Q: What does r²SCAN give for tetragonal LaZnGeO (space group No. 129)?
A: The volume of the unit cell is 153.2 Å³ and the number of atoms in the cell is 8.

Q: What does PET-OMAD-S (machine-learned potential) give for cubic NaBi2 (space group No. 227)?
A: The volume of the unit cell is 795.2 Å³ and the number of formula units Z is 8.

Task: estimate the PBEsol result for monoclinic RbSiH2 (space group No. 5).
Answer: volume of the unit cell (16 atoms) 369.9 Å³

Task: estimate the optB88-vdW result for tetragonal MoTiAl2 (space group No. 123).
Answer: volume of the unit cell (4 atoms) 63.10 Å³

Task: estimate the PBE+D3(BJ) result for Al2SbBi (space group P4mm).
Answer: volume of the unit cell (4 atoms) 106.3 Å³ and volume per atom 26.57 Å³

Q: What does PET-MAD-S 1.6 (machine-learned potential) give for rhombohedral ScAl4AgSe8 (space group No. 160)?
A: The volume of the unit cell (hexagonal axes, 42 atoms) is 948.2 Å³.

Q: What does r²SCAN+rVV10 give for SiCl2 (space group Pnma)?
A: The volume of the unit cell is 325.9 Å³, the number of atoms in the cell is 12 and the volume per atom is 27.16 Å³.

Q: What does optPBE-vdW give for ScO2 (space group C2/m)?
A: The volume of the unit cell (12 atoms) is 130.3 Å³.

Q: What does PBEsol give for tetragonal Li5CuO2Te (space group No. 123)?
A: The volume of the unit cell is 128.5 Å³, the number of formula units Z is 1 and the volume per atom is 14.28 Å³.

Task: estimate the r²SCAN+rVV10 result for rhombohedral Sr3Mn2O8 (space group No. 166).
Answer: volume of the unit cell (hexagonal axes, Z = 3) 526.4 Å³

Task: estimate the r²SCAN result for orthorhombic Sc5AlN6 (space group No. 65).
Answer: volume of the unit cell 262.6 Å³, number of atoms in the cell 24 and volume per atom 10.94 Å³

Q: What does r²SCAN+rVV10 give for Cu2MgSiS4 (space group I-42m)?
A: The volume of the unit cell is 294.2 Å³ and the number of formula units Z is 2.

Task: estimate the LDA result for chalcopyrite MgSiP2 (space group I-42d).
Answer: volume of the unit cell (16 atoms) 326.3 Å³

Q: What does PET-OMat-S (machine-learned potential) give for La2Pt (space group Pnma)?
A: The volume of the unit cell (12 atoms) is 349.5 Å³.

Q: What does SG4 give for SrThBr6 (space group R-3)?
A: The volume of the unit cell (hexagonal axes) is 920.4 Å³ and the number of atoms in the cell is 24.

Q: What does PET-OMat-S (machine-learned potential) give for tetragonal U2Rh2Ga (space group No. 127)?
A: The volume of the unit cell is 197.1 Å³, the number of atoms in the cell is 10 and the volume per atom is 19.71 Å³.

Task: estimate the PET-MAD-S 1.6+D3(BJ) (machine-learned potential) result for trigonal SnGeS4 (space group No. 156).
Answer: volume of the unit cell 127.8 Å³ and number of formula units Z 1

Q: What does PET-OMAD-S+D3(BJ) (machine-learned potential) give for orthorhombic Au2ZnSiS4 (space group No. 31)?
A: The volume of the unit cell (16 atoms) is 305.5 Å³.

Task: estimate the r²SCAN+rVV10 result for monoclinic Sr2HgBiP (space group No. 11).
Answer: volume of the unit cell (10 atoms) 322.6 Å³

Q: What does GFN1-xTB (tight binding) give for rhombohedral Ga3Al2P5 (space group No. 160)?
A: The volume of the unit cell (hexagonal axes) is 660.7 Å³, the number of formula units Z is 3 and the volume per atom is 22.02 Å³.

Q: What does r²SCAN+rVV10 give for tetragonal TiVAl2 (space group No. 123)?
A: The volume of the unit cell (Z = 1) is 59.77 Å³ and the volume per atom is 14.94 Å³.

Q: What does SevenNet-0 (machine-learned potential) give for rhombohedral ordered CoGeS0.5Te1.5 (space group No. 160)?
A: The volume of the unit cell (hexagonal axes, 24 atoms) is 540.4 Å³.

Task: estimate the PBEsol result for monoclinic PdAu3Sn6 (space group No. 14).
Answer: volume of the unit cell 450.2 Å³ and number of formula units Z 2

Q: What does PBEsol give for Si4Sn3Ge (space group P-43m)?
A: The volume of the unit cell is 203.8 Å³, the number of formula units Z is 1 and the volume per atom is 25.48 Å³.